Simulation summary

With r2SCAN meta-GGA, we obtain for YScNi2Al (space group Imm2) a magnitude of C_Q(Al) of 8.36 MHz and a position of the highest-frequency peak in the aluminum NQR spectrum of 2.37 MHz.
With r2SCAN+U, we obtain for green phase BaLu2CuO5 a magnitude of C_Q(Cu) of 69.9 MHz and a position of the highest-frequency peak in the copper NQR spectrum of 34.9 MHz.
Calculations on MnRuP (space group Pnma) with r2SCAN meta-GGA yield a magnitude of C_Q(Ru) of 39.1 MHz, a position of the highest-frequency peak in the ruthenium NQR spectrum of 11.4 MHz, an EFG V_zz (P) of 3.88 ×10²¹ V/m² and an EFG asymmetry (P) of 0.60.
With r2SCAN meta-GGA, we obtain for ScNi4Zn8 (space group I4/mmm) a magnitude of C_Q(Ni) of 10.2 MHz and a position of the highest-frequency peak in the nickel NQR spectrum of 5.11 MHz.